First-principles data

crystal & symmetry & system & theory & remark & result & expt. \\
\hline
DyMn$_2$Ge$_2$ & I4/mmm, #139 & - & rMS-RPBEl & - & DOS within ~0.2 eV of E$_F$ 0.964 states/eV per atom; degree of spin polarisation around E$_F$ -67.54 %; largest single-site spin moment (m$_{max}$) 4.561 μ_B & ordered moment = 10.2 μB (for Dy) \\
MgNi$_6$Si$_4$ & P$\bar{6}$m2, #187 & - & r2SCAN & - & C11 251 GPa; C12 151 GPa; C13 143 GPa; C33 245 GPa; C44 63.7 GPa & - \\
KTlSe$_3$ & Cmc2$_1$, #36 & - & PBEsol & doubtful: the gap is so narrow that the bands may be inverted & direction-averaged hole mass m$_h$ (harmonic mean) 0.649 m0 & - \\
A-type Eu2O3 & P-3m1 & - & HSE06 & - & calculated smallest valence-to-conduction band separation at the same k-point 3.03 eV & Eu2O3 (cubic, Ia-3): band gap = 4.3 eV \\
Heusler Ru$_2$MnGa & - & - & r2SCAN & - & free-carrier plasma energy without interband screening 2.97 eV; energy of the lowest plasmon mode 7.60 eV; solar absorptivity of the opaque material 40 %; fraction of daylight transmitted by a 10-nm-thick film 14 %; avg. Im ε$_{inter}$ for λ from 800 to 2500 nm 46 & - \\
MgCrF6 & R-3 & - & r2SCAN+U & - & Curie temperature T$_C$ 7.0 K; mean-field ordering temperature 8.9 K; Curie–Weiss temperature 8.9 K; spin wave (SW) bandwidth W$_{SW}$ 3.1 meV; magnon stiffness constant D 10 meV Å²; magnetic exchange stiffness (A$_{ex}$) 0.08 pJ/m & - \\
SbInO$_3$ & Pna2$_1$, #33 & - & r2SCAN & - & static ε$_r$ 24.3 & - \\
Rh$_5$Pd & P4/mmm, #123 & - & r2SCAN & - & imaginary part of the dielectric constant due to interband transitions at 3 eV 15; imaginary part of the dielectric constant due to interband transitions at 5 eV 3.8 & - \\
PI$_3$ & P$\bar{3}$1m, #162 & - & r2SCAN with spin–orbit coupling & - & valence-band spin splitting 0.00 meV; VB spin-splitting coefficient α 0.00 eV Å; conduction-electron spin splitting 0.00 meV; coefficient α of the linear-in-k spin splitting in the conduction band 0.00 eV Å & - \\
Bi$_2$Te$_2$Se/WSe$_2$ heterobilayer & - & - & r2SCAN+rVV10 with HSE06 band edges & this method failed a lab check: barrier for holes & valence band discontinuity ΔE$_v$ (positive if higher in WSe$_2$) 0.331 eV & - \\
SrSc4 & I4/mmm & - & r2SCAN & - & net magnetization 0.00 μB per atom & - \\
GaAl$_2$As$_2$Sb & I$\bar{4}$m2, #119 & under an applied pressure of 3 GPa & r2SCAN & - & calculated min. direct gap 1.554 eV & - \\
Fr$_2$KLuI$_6$ & Fm$\bar{3}$m, #225 & - & r2SCAN+rVV10 shifted to the HSE06 gap & - & E$_{onset}$ (direct absorption, α = 10/μm) 4.90 eV; α$_{direct}$ at λ = 589 nm 0.00 per μm; photovoltaic efficiency limit of a 0.5 μm film from direct optical transitions 0.0 % & - \\
fluorite-type CoSi2 & Fm-3m & - & r2SCAN & - & rms vibrational amplitude of cobalt along a single axis at T = 0 K 0.037 Å; rms vibrational amplitude of silicon along a single axis at T = 0 K 0.046 Å & - \\
NbMoMn$_4$InSn & P4/mmm, #123 & (112) surface plane & r2SCAN & - & E$_{vac}$ − E$_F$ 4.42 eV & - \\
NiAuAl$_2$ & R3m, #160 & - & PBEsol & - & bulk modulus K 128 GPa & - \\
alpha-FeSO$_4$ & - & - & r2SCAN+U & - & Δa/a (%) per 1% ΔV/V 0.05; per cent change in b-axis length for a unit-cell volume change of 1 per cent 0.37; relative change in cell parameter c (%) for a relative volume change of 1% 0.59 & - \\
I4/mmm SrGa4(112) on R3m RbIO3(11-20) & - & - & r2SCAN+rVV10 & this method failed a lab check: work of separation & W$_{sep}$ 0.54 J m-2 & - \\
Fe$_2$BiSbO$_8$ & Immm, #71 & - & r2SCAN+rVV10 & not the ground state & net magnetization 0.83 μB per atom & - \\
Li$_2$ZnSn & Fm$\bar{3}$m, #225 & conduction electrons & r2SCAN with spin–orbit coupling & The undoped crystal's own electrons and holes change the coefficient by 10 μV/K or more up to 10²¹ per cm³ at 300 K, up to 10²¹ at 600 K and up to 10²¹ at 900 K, and the second set's often at heavier doping and lower temperature too. Those values, of which some even have their sign reversed, hang on the overlap, and on giving electrons and holes the same relaxation time. r2SCAN can close a real gap. HSE06 gives these bands no gap & Seebeck coefficient S at T = 900 K and doping concentration 1e+18 cm⁻³ 7 μV K⁻¹; Seebeck coefficient S at T = 900 K and doping concentration 1e+19 cm⁻³ 7 μV K⁻¹; Seebeck coefficient S at T = 900 K and doping concentration 1e+20 cm⁻³ 7 μV K⁻¹; Seebeck coefficient S at T = 900 K and doping concentration 1e+21 cm⁻³ 6 μV K⁻¹ & - \\
ScMg$_2$Rh$_3$ & P$\bar{3}$m1, #164 & - & r2SCAN & - & average Bader volume per Sc atom 9.8 Å^3; average Bader volume per Mg atom 5.2 Å^3; average Bader volume per Rh atom 23.8 Å^3 & - \\
GdAuTe$_2$ & P$\bar{4}$2$_1$m, #113 & - & r2SCAN+rVV10 & - & in-plane (ab) hole effective mass 0.40 m0; m$_h$* (∥ c) 0.50 m0 & - \\
CuTe$_2$I & P2$_1$/c, #14 & (001) surface plane, outermost layer I, subsurface 2 Te, from the bulk band edges & r2SCAN+rVV10 & - & surface IP 5.34 eV & - \\
Sc$_6$SiTe$_4$S & C2/m, #12 & - & PBEsol & - & Debye characteristic temperature from elastic data 332.7 K & - \\
Pb$_2$(HF$_2$)F$_3$ & Cmcm, #63 & - & r2SCAN shifted to the HSE06 gap with spin–orbit coupling & - & E$_{onset}$ (direct absorption, α = 1/μm) 5.10 eV; calculated offset of the absorption onset above the band gap 0.17 eV; E$_{onset}$ (direct absorption, α = 10/μm) 5.31 eV; α$_{direct}$ at λ = 589 nm 0.00 per μm; photovoltaic efficiency limit of a 0.5 μm film from direct optical transitions 0.0 % & - \\
Y$_2$Zn$_2$Si$_3$ & Cmcm, #63 & - & r2SCAN & - & intraband plasma frequency 2.16 eV; Fermi-surface rms average of v$_F$ 4.72 ×10⁵ m/s; λ × ρ$_0$ 53.6 ×10⁻¹⁶ Ω m²; lowest plasma frequency ω$_p$ 1.90 eV; largest principal plasma frequency 2.37 eV; figure of merit ρλ along the optimal transport axis 44.2 ×10⁻¹⁶ Ω m² & - \\
ZrAu2Al2 & P4/nmm & (100) surface, 4.1 Å film & LDA & doubtful: it includes the strain energy of another functional's geometry & γ$_{surf}$ 1.60 J m-2 & - \\
SbSeCl & Pnma & - & r2SCAN+rVV10 & - & hole effective mass along b 1.1 m0; m$_h$* (∥ c) 5.1 m0; hole effective mass along [100] 6.8 m0 & - \\
ordered In$_{0.5}$Ga$_{0.5}$Sb & I$\bar{4}$2d, #122 & - & r2SCAN with the gap of HSE06, with independent particles & - & film k at 365 nm 1.88; n (film, λ = 365 nm) 3.86 & - \\
WCoB & Pnma, #62 & (001) surface plane, outermost layer Co, subsurface B & r2SCAN & - & tensile surface stress τ averaged over in-plane directions 3.7 N/m & - \\
NaLi$_2$TlI$_4$ & I$\bar{4}$2m, #121 & - & r2SCAN+rVV10 & - & convex hull distance ΔE$_{hull}$ 104 meV/atom; cohesive energy 2.69 eV atom⁻¹; crystal density 3.85 g/cm³; DFT+SOC formation energy -1.096 eV atom⁻¹ & - \\
LaY$_3$S$_6$ & P2$_1$/m, #11 & - & r2SCAN & - & C44 37.8 GPa; C55 34.9 GPa; C66 25.9 GPa; C15 0.0 GPa; C25 -1.0 GPa; C35 -9.9 GPa & - \\